Computed values

GGA-PBEsol gives ordered In0.5Al0.5P (space group P3m1) a unit cell volume (4 atoms) of 91.20 Å³.
BEEF-vdW gives GeZrSnO6 (space group Cm) a unit cell volume (Z = 2) of 228.2 Å³.
GGA-PBEsol predicts that MgNb2Ir3 (space group P4/mmm) has a unit cell volume of 92.36 Å³ and a number of atoms in the cell of 6.
MACE-MPA-0 (machine-learned potential) predicts that ZnAgN (space group F-43m) has a unit cell volume (12 atoms) of 165.1 Å³.
GGA-PBEsol predicts that La2InGe3Al4 (space group Amm2) has a unit cell volume of 419.1 Å³, a number of atoms in the cell of 20 and a volume per atom of 20.96 Å³.
r2SCAN meta-GGA predicts that Rh5W (space group P-62m) has a unit cell volume of 83.72 Å³ and a number of atoms in the cell of 6.
r2SCAN meta-GGA predicts that Al2FeCa (space group Cmcm) has a unit cell volume (Z = 4) of 312.0 Å³.
GGA-PBEsol predicts that Cu2LaO4 (space group I41/a) has a unit cell volume (28 atoms) of 331.5 Å³ and a volume per atom of 11.84 Å³.